{"formula": "InLa2N(001) surface", "sg": "#63", "xc": "PBEsol", "surface energy [J/m²]": 0.8}
{"formula": "cubic perovskite cesium lead chloride", "xc": "r²SCAN0", "effective isotropic shear modulus μ [GPa]": 10.6, "Young's modulus of a randomly oriented polycrystal [GPa]": 27.7, "isotropic Poisson's ratio": 0.313, "elastic stiffness c11 [GPa]": 57.3, "elastic stiffness c12 [GPa]": 8.4, "elastic stiffness c13 [GPa]": 8.4, "experiment": "shear modulus 5.67 GPa (cubic perovskite, 323 K, Hill average of single-crystal constants, pulse ultrasonic elastic constants), Poisson's ratio 0.373 (cubic perovskite, 323 K, Hill average of single-crystal constants, pulse ultrasonic elastic constants)"}